{"formula": "PdAg", "sg": "P-6m2", "xc": "r2SCAN", "minimum optical phonon frequency ω_min at the Γ point (imaginary modes negative) [cm-1]": 76.76, "ab-plane electron-phonon resistivity at 300 K [μΩ cm]": 3.951, "e-ph resistivity at 300 K (I ∥ c) [μΩ cm]": 2.882, "electron-phonon interaction constant lambda": 0.149, "electron mean free path at 300 K [nm]": 34.52}
{"formula": "AuAg3Se2", "sg": "R32", "case": "-1% uniaxial strain along [11-20]", "xc": "PET-MAD-S 1.6 (machine-learned potential)", "minimum optical phonon frequency ω_min at the Γ point (imaginary modes negative) [cm-1]": 51.80}
{"formula": "Ga2CuCo", "sg": "I-4m2", "xc": "HSE06", "minimum optical phonon frequency ω_min at the Γ point (imaginary modes negative) [cm-1]": 107.6}
{"formula": "VHfS2Se2", "sg": "C2/m", "xc": "rVV10", "minimum optical phonon frequency ω_min at the Γ point (imaginary modes negative) [cm-1]": 51.05}
{"formula": "AlZrHf2", "sg": "P4/mmm", "xc": "rev-vdW-DF2", "minimum optical phonon frequency ω_min at the Γ point (imaginary modes negative) [cm-1]": 123.0}
{"formula": "Al3RhIr2", "sg": "Cmmm", "case": "+2% biaxial strain in the (001) plane, other dimensions held", "xc": "PBEsol", "minimum optical phonon frequency ω_min at the Γ point (imaginary modes negative) [cm-1]": 100.9}
{"formula": "ZnHg2CdTeS3", "sg": "Amm2", "case": "+6.75% shear strain between [010] and [001]", "xc": "PBEsol", "minimum optical phonon frequency ω_min at the Γ point (imaginary modes negative) [cm-1]": 23.65}
{"formula": "Mo3S3Se2Te", "sg": "Cm", "case": "+0.75% biaxial strain in the (001) plane", "xc": "r²SCAN+D3(BJ)", "minimum optical phonon frequency ω_min at the Γ point (imaginary modes negative) [cm-1]": 95.14}